r2SCAN+U and HSE06 gives monoclinic UMo5O16 a frequency ω of the strongest infrared-active mode of 610 cm⁻¹, an intensity of the strongest IR band of 4174 km/mol, a total intensity of the IR-active modes of 32147 km/mol and an ωLO,max of 1023 cm⁻¹. HSE06 gives Cs4AuSe [I41/amd] a calculated energy gap of 0.00 eV.